DFT results

Q: What does r2SCAN+rVV10 with HSE06 band edges give for As on S's site in BaS2 in C2/c (in the growth that favours it most)?
A: The defect formation energy at mid-gap is 2.33 eV.

Task: estimate the r2SCAN+rVV10 with HSE06 band edges result for interstitial Ag in BaAgSb in P63/mmc (in the growth that favours it most).
Answer: defect formation energy at mid-gap 1.76 eV

Q: What does r2SCAN with HSE06 band edges give for a Lu-on-Ga antisite defect in triclinic Lu5GaS9 in #2 (in the growth that favours it most)?
A: The defect formation energy at mid-gap is 0.95 eV.

Task: estimate the r2SCAN+rVV10 with HSE06 band edges result for the P vacancy in monoclinic Sr3ScP3 in #14 (site 4e at 0.38 0.08 0.66, in the growth that favours it most).
Answer: defect formation energy at mid-gap 0.73 eV

Task: estimate the r2SCAN+rVV10 with HSE06 band edges result for N on Se's site in Cd3ZnSe4 in P-43m (in the growth that favours it most) (remark: further charges may be stable).
Answer: defect formation energy at mid-gap 2.68 eV

Q: What does r2SCAN with HSE06 band edges give for S-site N in tetragonal AgHg2AlS4 in #121 (in the growth that favours it most)?
A: The defect formation energy at mid-gap is 3.44 eV.

Q: What does r2SCAN with HSE06 band edges give for O-site Cl in hexagonal BaGa(BO3)F2 in #176 (in the growth that favours it most)?
A: The defect formation energy at mid-gap is 2.61 eV.

Task: estimate the r2SCAN with HSE06 band edges result for a Ti self-interstitial in monoclinic TiGe2O6 in #15 (in the growth that favours it most) (remark: further charges may be stable).
Answer: defect formation energy at mid-gap -0.28 eV

Task: estimate the r2SCAN with HSE06 band edges result for a Ca self-interstitial in monoclinic Ca2Ta2O7 (calcium pyrotantalate) in #12 (in the growth that favours it most) (remark: further charges may be stable).
Answer: defect formation energy at mid-gap -0.25 eV

Task: estimate the r2SCAN with HSE06 band edges result for C on N's site in Zr3O3N2 in Cm (site 2a at 0.09 0 0.18, in the growth that favours it most) (remark: further charges may be stable).
Answer: defect formation energy at mid-gap 2.82 eV

Q: What does r2SCAN with HSE06 band edges give for Be vacancy in Be2GeSiP4 in I-4 (site 2c at 0 0.5 0.25, in the growth that favours it most) (remark: further charges may be stable)?
A: The defect formation energy at mid-gap is 2.48 eV.

Task: estimate the r2SCAN with HSE06 band edges result for F on O's site in HfGeO4 in I41/a (in the growth that favours it most).
Answer: defect formation energy at mid-gap 0.51 eV

Task: estimate the r2SCAN with HSE06 band edges result for the Ge vacancy in tetragonal ZnGa2GeN4 in #121 (in equilibrium with the phases into which the crystal would decompose) (remark: further charges may be stable).
Answer: defect formation energy at mid-gap 7.42 eV

Q: What does r2SCAN with HSE06 band edges give for an O self-interstitial in hexagonal Bi2Si3O9 in #176 (in the growth that favours it most) (remark: further charges may be stable)?
A: The defect formation energy at mid-gap is 2.54 eV.

Task: estimate the r2SCAN+rVV10 with HSE06 band edges result for Sr vacancy in Sr2YAlTe5 in Cmc21 (site 4a at 0 0.12 0, in the growth that favours it most) (remark: further charges may be stable).
Answer: defect formation energy at mid-gap 1.02 eV

Task: estimate the r2SCAN+rVV10 with HSE06 band edges result for Sb on As's site in Ga4SbAs3 in P-43m (in the growth that favours it most).
Answer: defect formation energy at mid-gap 0.02 eV

Task: estimate the r2SCAN with HSE06 band edges result for F on Se's site in YScO2Se in P21/m (in the growth that favours it most).
Answer: defect formation energy at mid-gap 0.79 eV

Q: What does r2SCAN with HSE06 band edges give for Tb-site Ho in orthorhombic Tb2S3 (terbium(III) sulfide) in #62 (site 4c at 0.01 0.25 0.19, in the growth that favours it most)?
A: The defect formation energy at mid-gap is 0.04 eV.

Task: estimate the r2SCAN with HSE06 band edges result for Ba-site K in benitoite-type BaSi4O9 (in the growth that favours it most) (remark: further charges may be stable).
Answer: defect formation energy at mid-gap -0.29 eV

Task: estimate the r2SCAN+rVV10 with HSE06 band edges result for I on S's site in 2H-MoS2 in P63/mmc (in the growth that favours it most).
Answer: defect formation energy at mid-gap 1.86 eV

Task: estimate the r2SCAN with HSE06 band edges result for Al on Zn's site in LaZnPO in P4/nmm (in the growth that favours it most) (remark: further charges may be stable).
Answer: defect formation energy at mid-gap 0.76 eV

Task: estimate the r2SCAN with HSE06 band edges result for H at an interstitial site in tetragonal Cu2BeSiS4 in #121 (in the growth that favours it most).
Answer: defect formation energy at mid-gap 1.88 eV

Q: What does r2SCAN+rVV10 with HSE06 band edges give for Sb-site Sn in rhombohedral antimony(III) telluride (in the growth that favours it most)?
A: The defect formation energy at mid-gap is -0.23 eV.

Task: estimate the r2SCAN+rVV10 with HSE06 band edges result for Se-site N in 3R-molybdenum diselenide (site 3a at 0 0 0.25, in the growth that favours it most).
Answer: defect formation energy at mid-gap 1.07 eV